Simulation summary

revPBE gives Nb$_3$Ta (Pm$\bar{3}$n) a unit cell volume of 150.4 Å³ and a number of formula units Z of 2.

DFT-PBEsol predicts that potassium metaantimonate (KSbO$_3$) (Pnma) has a cell volume (20 atoms) of 252.7 Å³.

DFT-PBEsol predicts that NbK$_2$RbO$_4$ (I$\bar{4}$2m) has a unit cell volume of 349.8 Å³ and a number of atoms in the cell of 16.

EAM (force field) gives Ni$_7$Zr$_2$ (C2/m) a cell volume V of 223.9 Å³ and a number of formula units Z of 2.